We ran vdW-DF3-opt1 on Ga2GeSe (I-42d) and found that its volume of the unit cell (16 atoms) is 377.9 Å³.